First-principles data

With r2SCAN+U, we obtain for the cesium iron palladium fluoride CsFePdF$_{6}$ in P312 an electron mass (in the ab plane) of 15 m_e.